DFT results

## hexagonal diamond Si in P63/mmc, +1% biaxial strain in the (11-20) plane
DFT-PBEsol results
lowest zone-center optical phonon frequency (negative if imaginary): 97.63 cm⁻¹